Calculated properties

HSE06+D3 predicts that Mg<sub>2</sub>CdTe<sub>3</sub> (magnesium cadmium telluride) in Cc, monoclinic has a volume of the unit cell of 779.5 Å³ and a number of atoms in the cell of 24.

r2SCAN+rVV10 gives Sc<sub>2</sub>Hf<sub>3</sub>GaSb<sub>3</sub> (scandium hafnium gallium antimonide) in P6<sub>3</sub>/mcm, hexagonal a volume of the unit cell of 368.5 Å³ and a number of formula units Z of 2.

r2SCAN meta-GGA predicts that Ni<sub>7</sub>Ge (nickel germanide) in Fm-3m, cubic has a volume of the unit cell of 345.9 Å³ and a number of formula units Z of 4.

PBE+U gives Fe2 Hg1 O8 P2 in Fddd, orthorhombic a volume of the unit cell (104 atoms) of 1342 Å³ and a volume per atom of 12.90 Å³.

DFT (PBE) predicts that LuMn2BSi in Cmcm has a volume of the unit cell (Z = 4) of 274.4 Å³.

r2SCAN+rVV10 gives Au<sub>2</sub>Sn<sub>3</sub> intermetallic in Pnma, orthorhombic a volume of the unit cell (Z = 4) of 480.6 Å³.

PET-OMat-S (machine-learned potential) predicts that CoNiCu<sub>4</sub>Al<sub>4</sub> intermetallic in Cm, monoclinic has a volume of the unit cell of 265.4 Å³ and a number of atoms in the cell of 20.

r2SCAN meta-GGA predicts that Sc<sub>5</sub>Bi<sub>2</sub>As<sub>2</sub> (scandium bismuth arsenide) in Cmce, orthorhombic has a volume of the unit cell (Z = 4) of 820.4 Å³.

r2SCAN meta-GGA gives Bi1 Ca1 Fe1 Hf1 O6 in R3, rhombohedral (remark: not the ground state) a volume of the unit cell (hexagonal axes, 30 atoms) of 399.7 Å³ and a volume per atom of 13.32 Å³.

r2SCAN+rVV10 predicts that Bi<sub>4</sub>MnTe<sub>4</sub> (bismuth manganese telluride) in R-3m, rhombohedral has a volume of the unit cell (hexagonal axes, 27 atoms) of 893.4 Å³.

DFT (PBEsol) predicts that Co4CuNi3P4 in I-42m has a volume of the unit cell of 256.2 Å³, a number of atoms in the cell of 24 and a volume per atom of 10.67 Å³.

DFT (PBE) gives C14 W<sub>2</sub>Co<sub>3</sub>Si a volume of the unit cell (Z = 2) of 145.2 Å³ and a volume per atom of 12.10 Å³.